Computed values

At the r2SCAN+rVV10 level, Bi substituting for Te (site 1 of 3) in Mo2V2S5Te3 (space group P3m1) (1 in 9) shows an average DOS within approximately ±0.4 eV of the Fermi level of 0.340 states/eV per atom, a spin polarization ratio near the Fermi energy of -7.41 %, a total spin magnetic moment of the cell of 5.986 μB and a maximum spin magnetic moment on a single atom of 1.128 μB.

According to r2SCAN, F substituting for B (F_B) in CrB-type BNi (substitution level 1/12) has an average DOS within approximately ±0.4 eV of the Fermi level of 0.349 states/eV per atom.

According to MS0, neutral interstitial He (He_i) in tetragonal Ag2LaO4 (space group I4_1/a) (simulation box of 28 atoms) has an average DOS within approximately ±0.4 eV of the Fermi level of 0.420 states/eV per atom.

At the HSE06 level, a neutral vacant Sc site (Va_Sc) (next to 2 Al, 6 Mg and 6 Sc) in orthorhombic AlMg5Sc6 (space group Cmmm) (simulation box of 36 atoms) shows an average DOS within approximately ±0.4 eV of the Fermi level of 0.724 states/eV per atom.

According to r2SCAN+D3(BJ)-ATM, neutral Mg on the Au site (Mg_Au) (4-fold site) in tetragonal Al4Au3MgSr2 (space group P-4m2) (simulation box of 30 atoms) has an average DOS within approximately ±0.4 eV of the Fermi level of 0.456 states/eV per atom.

At the HSE06 level, tetragonal CLa2NiZn (space group P4/mmm) shows an average DOS within approximately ±0.4 eV of the Fermi level of 0.658 states/eV per atom.

According to r2SCAN, In substituting for Sn (In_Sn) (site 3 of 3) in hexagonal Mn6ScSn6 (space group P6/mmm) (substitution level 1/18) has an average DOS within approximately ±0.4 eV of the Fermi level of 0.680 states/eV per atom, a spin polarization ratio near the Fermi energy of -44.30 %, a total spin magnetic moment of the cell of 61.28 μB and a maximum spin magnetic moment on a single atom of 3.751 μB.

According to AM05, neutral Au on the Cu site (Au_Cu) in cubic AuCu4Zr (space group F-43m) (simulation box of 24 atoms) has an average DOS within approximately ±0.4 eV of the Fermi level of 0.441 states/eV per atom.

At the r2SCAN level, monoclinic LiMgPd6Sr6 (space group C2/m) shows an average DOS within approximately ±0.4 eV of the Fermi level of 0.408 states/eV per atom, a polycrystalline shear modulus in the Voigt-Reuss-Hill approximation of 20.33 GPa, an E_VRH of 53.01 GPa, a formation energy referenced to the Cmcm phases of Sr3MgPd3 and Sr3LiPd3 of -1.407 meV/atom, a Poisson's ratio (Voigt–Reuss–Hill average) of 0.304 and a longitudinal sound velocity v_l (polycrystalline) of 3.623 km s⁻¹.

At the HSE06+D3(BJ) level, a neutral Ni vacancy (8-fold site) in VNi2Te3 (space group P21/m) (24-atom cell) shows an average DOS within approximately ±0.4 eV of the Fermi level of 0.372 states/eV per atom.

According to r2SCAN, Sb substituting for Ru (Sb_Ru) in Ruddlesden–Popper O7Ru2Sr3 (space group Ccce) (substitution level 1/8) has an average DOS within approximately ±0.4 eV of the Fermi level of 0.207 states/eV per atom, a spin polarization ratio near the Fermi energy of -91.59 %, a total spin magnetic moment of the cell of 13 μB and a maximum spin magnetic moment on a single atom of 1.281 μB.

At the HSEsol level, monoclinic AuPt2Zn6 (space group C2/m) shows an average DOS within approximately ±0.4 eV of the Fermi level of 0.212 states/eV per atom.